First-principles data

With DFT (PBE), we obtain for CsCl-type CsAu a static dielectric constant of 10.
In the lab, GaAs (F-43m) shows a thermal conductivity of 0.45 W/(cm K) (n-type). With DFT (PBEsol), we obtain for cubic GaAs (under uniaxial strain of -2.4% in the [110] direction) a lowest optical phonon at the zone centre (negative if imaginary) of 268.5 cm⁻¹, a mean lattice thermal conductivity at 300 K of 36.96 W/(m K) and a mean lattice thermal conductivity at 300 K with a single isotope of each element of 37.79 W/(m K).
With DFT (r2SCAN), we obtain for NaAgS (P4/nmm) (gap: G0W0, wavelength: 589, thickness: 500) a computed Kane energy of the transition across the least direct gap of 2.50 eV.
With DFT (r2SCAN), we obtain for CuTe (Cmcm) a width of the hyperbolic range of photon energy of 0.65 eV, a chroma C* of 11, a lightness L* of 65, a redness a* of -5, a yellowness b* of 10 and a least plasma energy over polarisations of 1.57 eV.
With hybrid DFT (HSE06), we obtain for Cs$_{2}$AgAuS$_{2}$ (Pmma) a computed least direct gap of 2.82 eV.
Calculations on Sc2RuBe (P4/mmm) with DFT (PBEsol) yield a magnetic moment of 0.0 μB per atom.
Calculations on MgMnInS$_{4}$ (Imma) with DFT (r2SCAN) yield a formation energy of -1.0 eV per atom.
With DFT (r2SCAN), we obtain for ZrGeSb (Pnma) a volume of 21 Å³ per atom.
With DFT (r2SCAN), we obtain for Sc$_{2}$RhSn$_{6}$ (Cmmm) a magnetic moment of 0.0 μB per atom.
Calculations on NaIrSn$_{4}$ (I4/mcm) with DFT (r2SCAN) yield a density of 7.75 g/cm³, a cohesive energy of 3.72 eV/atom and a states at Fermi level of 0.22 per eV per atom.
With DFT (r2SCAN), we obtain for Sc$_{2}$Sn$_{7}$ (I$\bar{4}$m2) a density of 6.76 g/cm³, a cohesive energy of 3.70 eV/atom and a states at Fermi level of 0.449 per eV per atom.
Calculations on Si: the Si(001) surface with 3 O and 2 Si added, structure e9e1fb with PBEsol yield an energy from the start of -1.22 eV.